Computed values

* Ti2NbAl5 in I4/mmm, substitutional gallium impurity at the aluminum site (GaAl) (next to 8 Al and 4 Nb), site fraction 1/25: r2SCAN+rVV10+SOC ΔE_sub 0.1 eV
* K2H2Se in C2/c, fixed K2H2Te cell: GGA-PBEsol lowest optical phonon frequency at Γ (imaginary shown as negative) -132.5 cm⁻¹